{"formula": "cuprous chromite", "sg": "P63/mmc", "xc": "r²SCAN+U", "average linear thermal expansion coefficient at 300 K from r2SCAN+U in the full quasi-harmonic approximation [10⁻⁶/K]": 5.0, "absolute ratio of negative- to positive-Grüneisen mode contributions to thermal expansion at 300 K, calculated with r²SCAN+U [%]": 5, "minimum directional thermal expansion coefficient at 300 K (r2SCAN+U) [10⁻⁶/K]": 0.6, "r2SCAN+U maximum principal thermal expansivity at 300 K [10⁻⁶/K]": 7.0}